Computed values

* Ag2Cr3NbS8 (C2): r2SCAN shifted to the HSE06 gap computed optical absorption onset relative to Eg 0.17 eV, energy at which direct absorption first reaches 10 per micrometre 1.16 eV, direct absorption coefficient at 589 nm 17 per μm, theoretical maximum power conversion efficiency of a 0.5 μm thick solar cell from direct absorption 13.9 %
* US4Cl (P-1): r2SCAN+rVV10 shifted to the HSE06 gap computed optical absorption onset relative to Eg 0.05 eV, direct absorption coefficient at 589 nm 10 per μm, theoretical maximum power conversion efficiency of a 0.5 μm thick solar cell from direct absorption 26.5 %
* Fr2TeS2 (Cmc21): r2SCAN+rVV10 shifted to the HSE06 gap computed optical absorption onset relative to Eg 0.05 eV, energy at which direct absorption first reaches 10 per micrometre 2.66 eV, direct absorption coefficient at 589 nm 0.00 per μm, theoretical maximum power conversion efficiency of a 0.5 μm thick solar cell from direct absorption 18.3 %
* Ba2LaZnSe5 (Cmc21): r2SCAN+rVV10 shifted to the HSE06 gap computed optical absorption onset relative to Eg 0.16 eV, energy at which direct absorption first reaches 10 per micrometre 1.57 eV, theoretical maximum power conversion efficiency of a 0.5 μm thick solar cell from direct absorption 26.4 %
* ErNiO3 perovskite (P21/c): r2SCAN+U shifted to the HSE06 gap (remark: 4f levels left out) computed optical absorption onset relative to Eg 0.19 eV, energy at which direct absorption first reaches 10 per micrometre 1.49 eV, direct absorption coefficient at 589 nm 50 per μm, theoretical maximum power conversion efficiency of a 0.5 μm thick solar cell from direct absorption 27.2 %
* Pu2Cl5 (C2/c): r2SCAN+rVV10 shifted to the HSE06 gap computed optical absorption onset relative to Eg 0.02 eV, energy at which direct absorption first reaches 10 per micrometre 0.46 eV, direct absorption coefficient at 589 nm 1.7 per μm, theoretical maximum power conversion efficiency of a 0.5 μm thick solar cell from direct absorption 9.5 %
* Rb3K3Se4S2 (P-62m): r2SCAN+rVV10 shifted to the HSE06 gap computed optical absorption onset relative to Eg 2.21 eV, energy at which direct absorption first reaches 10 per micrometre 4.66 eV, direct absorption coefficient at 589 nm 0.00 per μm, theoretical maximum power conversion efficiency of a 0.5 μm thick solar cell from direct absorption 6.5 %
* CaSi (P212121): r2SCAN shifted to the HSE06 gap computed optical absorption onset relative to Eg 0.20 eV, energy at which direct absorption first reaches 10 per micrometre 1.45 eV, direct absorption coefficient at 589 nm 51 per μm, theoretical maximum power conversion efficiency of a 0.5 μm thick solar cell from direct absorption 23.0 %